DFT results

tetragonal Ca1 Cu2 O4 Sr1 (I4/mmm) was studied in HSE06 hybrid DFT, where its theoretical band gap equals 0.00 eV.
monoclinic Bi4 La2 O9(201) (C2) (outermost layer O, subsurface Bi and O) was studied in r2SCAN meta-GGA, where its outer atoms move out from slab middle (O) equals -0.22 Å.
Within HSE06 + SOC, electrons in the conduction band of tetragonal Sn1 Sr4 Te5 (I4/mmm) is found to have a highest power factor over relaxation time (with a coefficient of at least 100 microvolt per K, 300 K) of 6.6 ×10¹⁰ W/(m K² s) and a highest power factor over relaxation time (with a coefficient of at least 100 microvolt per K, 600 K) of 27 ×10¹⁰ W/(m K² s).
monoclinic Rh4 Sn3 Te1 (Pm) was studied in r2SCAN meta-GGA, where its unscreened plasma energy of free electrons equals 3.28 eV, its least unscreened plasma energy over polarisations equals 2.20 eV, its lowest plasmon equals 17.78 eV, its sunlight absorbed by an opaque piece equals 48 %, its daylight through a 10 nm film equals 25 % and its width of hyperbolic range equals 0.00 eV.